Computed values

Fr3ICl2 in P-3m1 was studied in HSE06, where its theoretical VBM–CBM gap equals 4.54 eV.

Within r2SCAN+rVV10, KTl2ReBr8 in P2/m is found to have a theoretical VBM–CBM gap of 0.00 eV.

Within r2SCAN+D3(BJ), C₁₅H₁₅N₃O₂ in P1̄ (pressure: 4 GPa) is found to have a theoretical VBM–CBM gap of 1.21 eV.

Within r2SCAN, Sr₂HgO₂Cl₂ in C2/m ((001) plane strained biaxially by +1%) is found to have a theoretical VBM–CBM gap of 3.91 eV.

Bi₆FeP₂O₁₄F₂ in C2/c was studied in r2SCAN+U, where its theoretical VBM–CBM gap equals 1.59 eV.

Within HSE06, Y₃ScC₂Te₂ in P3m1 is found to have a theoretical VBM–CBM gap of 0.00 eV.

Within HSE06, SrAg₃Se₃ in R3̄ is found to have a theoretical VBM–CBM gap of 0.00 eV.

Within HSE06, glycine sodium nitrate in Cc is found to have a theoretical VBM–CBM gap of 5.38 eV.